[AMSET in r²SCAN with spin-orbit coupling] As1 Ga2 In1 P2 (Imm2), temperature: 300, carriers: holes, doping: 19: hole mobility at 300 K (AMSET) = 406 cm²/Vs, AMSET thermopower at 300 K for 10¹⁹ cm⁻³ hole doping = 206 μV K⁻¹, AMSET-calculated p-type power factor maximized over carrier concentration at 300 K = 13.5 μW/(cm K²)